Computed values

MnB4 (Pnnm), +0.75% uniaxial strain along [001]
functional: r2SCAN meta-GGA
net magnetization: 0.14 μ_B/atom

Ta2Co3Zn2 (R-3m)
functional: r2SCAN meta-GGA
net magnetization: 0.00 μ_B/atom

Ga2TaO5 (Pna21)
functional: r2SCAN meta-GGA
net magnetization: 0.00 μ_B/atom

BiCuO2 (P21/m)
functional: vdW-DF3-opt2
net magnetization: 0.00 μ_B/atom

Li4Ni3Ti2O9 (C2/m)
functional: r2SCAN meta-GGA
remark: the magnetic order is undecided
net magnetization: 0.33 μ_B/atom

Cr3Ge5Se2Te6 (Cm)
functional: DFT (PBEsol)
net magnetization: 0.75 μ_B/atom

MoSi2O6 (C2/c)
functional: r2SCAN+U
net magnetization: 0.22 μ_B/atom

FeCoPd4Ni5 (Cm), +3% biaxial strain in the (001) plane
functional: BEEF-vdW
net magnetization: 0.84 μ_B/atom

ZrOsB (Pmma)
functional: r2SCAN meta-GGA
net magnetization: 0.00 μ_B/atom

CsHgVCl6 (C2)
functional: r2SCAN+U+rVV10
net magnetization: 0.00 μ_B/atom

VCoAs (P2_1/m)
functional: r2SCAN meta-GGA
net magnetization: 0.00 μ_B/atom

Cr2Se3S (P3m1)
functional: r2SCAN+rVV10
net magnetization: 0.00 μ_B/atom

cubic double perovskite Ba2ZnUO6
functional: HSEsol
net magnetization: 0.00 μ_B/atom

plattnerite (PbO2)
functional: r2SCAN meta-GGA
net magnetization: 0.00 μ_B/atom

Rh6Sn5Bi (P2_1/m)
functional: r2SCAN meta-GGA
net magnetization: 0.00 μ_B/atom

La5Sn2Si (Pbam)
functional: r2SCAN meta-GGA
net magnetization: 0.33 μ_B/atom

Mn3O4F2 (P4_2/mnm)
functional: r2SCAN+U
net magnetization: 1.22 μ_B/atom

CaIrRhO6 (P-31m)
functional: DFT (PBEsol)
net magnetization: 0.22 μ_B/atom

CrB-type YGe
functional: r2SCAN+rVV10
net magnetization: 0.00 μ_B/atom

Ti4Ni15Cu (P4/mmm)
functional: r2SCAN meta-GGA
net magnetization: 0.09 μ_B/atom

MgV4S8 (F-43m), (001) surface plane, 4.9 Å film
functional: r2SCAN meta-GGA
net magnetization: 0.46 μ_B/atom

PdCo2Pt5Ni2 (P2/m)
functional: HSE06 hybrid DFT
net magnetization: 0.93 μ_B/atom

Se2S7 (P31)
functional: r2SCAN+rVV10
net magnetization: 0.00 μ_B/atom

K3Bi3Se4S2 (P-3m1)
functional: r2SCAN meta-GGA
net magnetization: 0.00 μ_B/atom